{"formula": "glassy Al0.5N0.5", "case": "Ta_Al, site average", "xc": "HSE06", "remark": "this method missed its lab check in oxides; a learned potential made the glass; only 3 of 6 sites gave a value", "vertical level position in the gap measured from EV, charge change -1 to 0 [eV]": 2.25, "unrelaxed charge transition level, energy below E_CBM, -1 → 0 in the -1 geometry [eV]": 1.24}
{"formula": "Pb2CGe", "sg": "P3m1", "xc": "r2SCAN", "lowest ω_opt(Γ) (< 0 if imaginary) [cm-1]": 20.20}
{"formula": "K2F13", "sg": "No. 2", "xc": "r2SCAN", "atomic volume [Å3/atom]": 16.0}
{"formula": "C8H7BaNO5", "sg": "No. 2", "xc": "r2SCAN+rVV10", "C11 [GPa]": 28.8, "C12 [GPa]": 22.8, "C13 [GPa]": 20.5, "C22 [GPa]": 77.7, "C23 [GPa]": 24.7, "C33 [GPa]": 89.8}
{"formula": "Li2PbTiCl8", "sg": "P-1", "xc": "r2SCAN", "r2SCAN band gap without spin-orbit coupling [eV]": 1.71}
{"formula": "Li2CeP2", "sg": "No. 164", "xc": "r2SCAN+rVV10", "calculated electronic band gap [eV]": 0.93}
{"formula": "In5Ta5O4(CN2)F20", "sg": "Pm", "case": "no spin", "xc": "HSE06", "ΔHf [eV per atom]": -2.63}
{"formula": "FeB2", "sg": "No. 62", "xc": "r2SCAN", "hull distance [meV per atom]": 40, "cohesive energy [eV per atom]": 5.82, "density [g/cc]": 6.06}